Calculated properties

| Crystal | Space group | Theory | Result |
|---|---|---|---|
| monoclinic ordered SiS0.5Te1.5 | No. 8 | r²SCAN+D3(BJ) | conventional cell volume (12 atoms) 396.5 Å³ |
| monoclinic Nb4C3N2 | No. 12 | PET-OMAD-S (machine-learned potential) | unit cell volume 208.1 Å³; number of formula units Z 2; volume per atom 11.56 Å³ |
| beta-stannous sulfide | - | PBEsol | volume of the conventional unit cell 184.3 Å³; number of formula units Z 4 |
| SnSi3C4 | P3m1 | PBE | cell volume 95.10 Å³; number of formula units Z 1; volume per atom 11.89 Å³ |
| tetragonal ZnSn3O4 | No. 99 | PBE+D3(BJ) | volume of the unit cell 137.6 Å³; number of formula units Z 1 |
| TiNbMoRu | F-43m | r2SCAN | conventional cell volume 249.1 Å³; number of atoms in the cell 16; volume per atom 15.57 Å³ |
| tetragonal Rh5Zn2In33Ga4 | No. 75 | r2SCAN | unit-cell volume 1014 Å³; number of formula units Z 1; volume per atom 23.05 Å³ |
| hexagonal Zr6GaBi2 | No. 189 | PET-OMat-S (machine-learned potential) | cell volume 207.3 Å³; number of atoms in the cell 9; volume per atom 23.03 Å³ |